crystal, space group, system, theory, result
FeO6OsRa, "P312, no. 149", -, DFT-HSE06, sizes of the largest moments within atomic spheres (Fe) 3.99 μB; sizes of the largest moments within atomic spheres (Os) 0.44 μB
Ba3La2N6U, "C2/m, no. 12", -, DFT-r2SCAN, r2SCAN gap without the coupling 0.44 eV
AgCa2O6W, "P1, no. 1", -, DFT-r2SCAN, energy above hull 101 meV/atom; cohesive energy 5.54 eV/atom; density 5.90 g/cm³; formation energy with spin-orbit coupling -2.328 eV/atom
Cu4Ni4Zn, "I4/mmm, no. 139", "(001) surface, t_film = 3.6 Å", vdW-DF3-opt1, theoretical band gap 0.00 eV
Mg2O4Sn, "Pbam, no. 55", -, DFT-r2SCAN, highest phonon frequency 734 cm-1; highest longitudinal phonon frequency at gamma 734 cm-1; mean phonon frequency 381 cm-1; Debye temperature of the mean phonon frequency 731 K; widest phonon gap 0 cm-1; zero point energy 70.9 meV/atom
Si/SiGe (62.5% Ge) interface on Si(110), -, -, HSE06 with spin–orbit coupling, electron barrier from the first layer into the second 0.131 eV; hole barrier from the first layer into the second -0.678 eV; theoretical first layer's gap 1.123 eV; theoretical second layer's gap 0.575 eV
CdSbS2Cl, Pnma, "interstitial H, in the growth that favours it most", r²SCAN with HSE06 band edges, formation energy with Fermi level at valence band top (charge +1) 0.17 eV; formation energy with Fermi level at valence band top (charge 0) 2.26 eV; formation energy with Fermi level at valence band top (charge -1) 3.68 eV
HfNSc, "P-6m2, no. 187", -, DFT-r2SCAN, density 8.509 g/cm³; mean distance to the nearest neighbour 2.364 Å; lattice constant a 3.163 Å; lattice constant c 10.70 Å; mean distance from the Hf site to its first shell of neighbours 2.924 Å
Al3Co2, "I4/mmm, no. 139", -, DFT-PBEsol, volume 12.1 Å³/atom
delafossite AgInO2, R-3m, at 300 K, DFT-r2SCAN, median free path (heat carriers) 66 nm; median speed (heat carriers) 2.9 km/s; median lifetime (heat carriers) 22 ps
Mn2O8SnSr2, "C2/m, no. 12", "(110) surface, top layer O, then O and Sr, from the bulk band edges", DFT-HSE06, surface ionization energy 6.17 eV
CaCl6MnTl, "P-3, no. 147", -, r²SCAN+U+rVV10, energy above hull 58 meV/atom; density 3.48 g/cm³; formation energy with spin-orbit coupling -1.711 eV/atom